Compound  Space group  Method  Result
P2Te5  C2/m, no. 12  rVV10  unit-cell volume 432.2 Å³; number of atoms in the cell 14
VPt8  I4/mmm, no. 139  PET-OMat-S (machine-learned potential)  unit-cell volume (Z = 2) 274.6 Å³; volume per atom 15.26 Å³
CaAcMg2  Fm-3m, no. 225  DFT (r2SCAN)  unit-cell volume (Z = 4) 537.6 Å³
HfZr2GeO8  Cmm2, no. 35  DFT (r2SCAN)  unit-cell volume (24 atoms) 284.8 Å³
B27 iron monoboride  -  revPBE+D3  unit-cell volume 61.52 Å³; number of atoms in the cell 8
NdBi2O4Cl  P4/mmm, no. 123  DFT (PBEsol)  unit-cell volume 134.4 Å³; number of formula units Z 1
AlB2N3  Imm2, no. 44  DFT (PBE)  unit-cell volume 88.35 Å³; number of atoms in the cell 12
tetragonal iron(II) sulfide  -  DFT-LDA  unit-cell volume 60.56 Å³; number of atoms in the cell 4